Computed values

Crystal, Symmetry, Theory, Result
In₃PAs₂, "Imm2, #44", DFT (PBE), volume of the conventional unit cell 342.1 Å³; number of formula units Z 2
hexagonal W₂N₃, -, r2SCAN+rVV10, volume of the conventional unit cell (Z = 2) 111.3 Å³; volume per atom 11.13 Å³
Fe₅Pt₅Pd₂, "C2/m, #12", SevenNet-0 (machine-learned potential), volume of the conventional unit cell (Z = 2) 332.9 Å³
CaPtSi3, I4mm, DFT (PBEsol), volume of the conventional unit cell 173.7 Å³; number of formula units Z 2; volume per atom 17.37 Å³
SrN₂, "I4/mmm, #139", r2SCAN meta-GGA, volume of the conventional unit cell 92.52 Å³; number of atoms in the cell 6; volume per atom 15.42 Å³
ZnGa₂Se₄, "Ama2, #40", PBE+D3(BJ), volume of the conventional unit cell (Z = 4) 678.9 Å³
Lu₂CuNiO₅, "Pmc2₁, #26", r2SCAN+U, volume of the conventional unit cell 456.5 Å³; number of atoms in the cell 36
Y₂C₃Sb, "Pc, #7", r2SCAN+rVV10, volume of the conventional unit cell (48 atoms) 865.9 Å³
ordered Ga₀.₅Al₀.₅As, "C222, #21", GFN1-xTB (tight binding), volume of the conventional unit cell 547.4 Å³; number of atoms in the cell 24; volume per atom 22.81 Å³
Ba2Ag2Cd2S5, C2/m, r2SCAN meta-GGA, volume of the conventional unit cell (22 atoms) 542.4 Å³
BiSbTe, P4/nmm, DFT (PBEsol), volume of the conventional unit cell 178.1 Å³; number of atoms in the cell 6
Cd₂Zn₆SeSTe₆, "Cm, #8", r2SCAN meta-GGA, volume of the conventional unit cell 901.5 Å³; number of formula units Z 2